{"compound": "antiperovskite Ca3NGe", "method": "PET-OMAD-S (machine-learned potential)", "conventional cell volume (5 atoms) [Å³]": 107.4}
{"compound": "Zr5Pb3S", "space_group": "P63/mcm, No. 193", "method": "DFT-r2SCAN", "unit cell volume [Å³]": 392.6, "number of formula units Z": 2}